DFT results

[r2SCAN meta-GGA] W3B2 (P4/mbm): magnetic moment = 0.00 μB per atom
[r2SCAN meta-GGA] V3Fe2Ru2 (R-3m): magnetic moment = 0.42 μB per atom
[r2SCAN meta-GGA] IrCo2V (P4/mmm): magnetic moment = 0.43 μB per atom
[r2SCAN meta-GGA] Y5Si4 (Pnma): magnetic moment = 0.07 μB per atom